## Y3Ca [P6_3/mmc]
PBEsol results
unit-cell volume: 260.9 Å³
number of formula units Z: 2
volume per atom: 32.61 Å³

## TiSnS2Se2 [P3m1]
rVV10 results
volume of the unit cell: 281.8 Å³
number of formula units Z: 2
volume per atom: 23.49 Å³

## Mg8Pt4Pd2ZnIn [P2/m]
r²SCAN results
volume of the unit cell (16 atoms): 260.3 Å³
volume per atom: 16.27 Å³

## PtSrSb [P6_3/mmc]
PET-OMAD-S (machine-learned potential) results
cell volume (Z = 2): 158.2 Å³